Simulation summary

Compound  Symmetry  System  Theory  Remark  Electronic DOS in a window of about ±0.2 eV centered on the Fermi energy [states/eV per atom]  Degree of spin polarisation around EF [%]  Highest spin moment of any atom [μB]
MnFeNi  I4mm  (110)-oriented surface, thickness t = 5.2 Å  DFT-PBE  not the ground state  0.973  -46.35  3.716